{"compound": "Pt3Ni", "space_group": "Imm2, no. 44", "method": "r2SCAN", "cell volume per atom [A^3/atom]": 14.5}
{"compound": "AlW", "space_group": "P4/mmm, no. 123", "method": "HSEsol", "cell volume per atom [A^3/atom]": 15.0}
{"compound": "AgRuTaO5", "space_group": "P3", "method": "r2SCAN", "cell volume per atom [A^3/atom]": 12.5}
{"compound": "CrAu2FeS4", "space_group": "P-3m1, no. 164", "method": "r2SCAN", "cell volume per atom [A^3/atom]": 18.0}
{"compound": "Sc4O5", "space_group": "I4/m, no. 87", "method": "r2SCAN", "cell volume per atom [A^3/atom]": 11.6}
{"compound": "Mn2SrAs2", "space_group": "I4/mmm, no. 139", "method": "r2SCAN", "cell volume per atom [A^3/atom]": 21.8}
{"compound": "CrV3", "space_group": "P4/mmm, no. 123", "method": "r2SCAN", "cell volume per atom [A^3/atom]": 12.7}
{"compound": "BaAgZn2Ga", "space_group": "Imm2", "system": "at 1 GPa", "method": "PBEsol", "cell volume per atom [A^3/atom]": 21.4}